First-principles data

MgCl2, 2D sheet, +1% biaxial strain in its plane | TASK (remark: doubtful: the result may have an error that comes from the set-up or the analysis) | CBM effective mass: 0.68 m_0